According to r²SCAN+rVV10, TaN(100)/PbI₂ monolayer (remark: the sheet didn't stay whole) has a work function of the contact of 3.10 eV.